Simulation summary

RPBE predicts that the (0001) face of ErNi4B in P6/mmm, no. 191 has a RPBE ΔE_ads(*C) of 1.86 eV.